Simulation summary

r²SCAN+rVV10 run on C₈H₅NO₆ (space group C2/c) finished: splitting of the top two valence bands = 0.00 eV
r²SCAN+rVV10 with HSE06 band edges run on Y(0001) on top of SnO₂(100) (remark: the interface didn't stay intact) finished: Schottky barrier to the conduction band = -0.80 eV
r²SCAN+rVV10 run on ordered Sr₂.₅Ca₀.₅As₂ (space group Immm) finished: elastic stiffness constant C11 = 67.0 GPa, elastic stiffness constant C12 = 21.5 GPa, elastic stiffness constant C13 = 21.3 GPa, elastic stiffness constant C22 = 68.2 GPa, elastic stiffness constant C23 = 18.0 GPa, elastic stiffness constant C33 = 67.3 GPa
DFT (r2SCAN) run on Sc₅MgRh₄ (space group P4/mmm) finished: avg. Bader charge (Sc) = 1.49 e, avg. Bader charge (Rh) = -1.82 e
r²SCAN+rVV10 run on YCuMnTe₃ (space group Cmcm) finished: avg. Bader vol. (Y) = 16.0 Å3, avg. Bader vol. (Cu) = 14.8 Å3, avg. Bader vol. (Mn) = 15.9 Å3, avg. Bader vol. (Te) = 40.9 Å3
r²SCAN+rVV10 run on SnTe (space group Pm-3m) finished: first-neighbor distance r(Sn–Te) = 3.34 angstrom
hybrid DFT (HSE06) run on Yb2SI2 (space group R-3m) finished: computed min. direct gap = 1.92 eV, computed E_g^SOC = 1.24 eV, computed SOC-corrected minimum direct gap = 1.34 eV
DFT (r2SCAN) run on LaScS₃ (space group Pnma), absolute temperature 300 K finished: lattice thermal conductivity κ_L of an individual 100 nm crystallite along the a axis = 1.2 W/mK, intragrain lattice thermal conductivity along b for a grain size of 100 nm = 2.4 W/mK, lattice thermal conductivity along the c axis within a single 100 nm grain = 1.4 W/mK
DFT-PBEsol run on BeHg₃Te₃S (space group R3m) finished: formation energy per atom = -0.20 eV per atom
r²SCAN+rVV10 run on film of Fm3̄m ScSb(100) on C2/c Y₂GeO₅(101̄) (remark: this method failed a lab check: work of separation) finished: work of separation W_sep = 0.90 J/m2
r²SCAN + SOC run on SrTi₄(PO₄)₆ (space group R3̄), p-type carriers (remark: The holes are so heavy that they may hop rather than move in bands, which the calculation assumes) finished: Seebeck coefficient at 300 K and a carrier concentration of 1e+18 cm⁻³ = 785 uV/K, Seebeck coefficient at 300 K and a carrier concentration of 1e+19 cm⁻³ = 586 uV/K, Seebeck coefficient at 300 K and a carrier concentration of 1e+20 cm⁻³ = 388 uV/K, Seebeck coefficient at 300 K and a carrier concentration of 1e+21 cm⁻³ = 184 uV/K
r²SCAN+U+rVV10 run on NaTlMoCl₆ (space group P3̄1c) finished: m*_DOS (electrons) = 4.9 m₀, conduction band effective density of states N_c at 300 K = 2.7e+20 per cm³, energy separation to the next conduction band of the same spin = 1.18 eV, hole effective mass m_h* = 1.9 m₀, m*_DOS,h = 2.9 m₀, N_v at 300 K = 1.2e+20 per cm³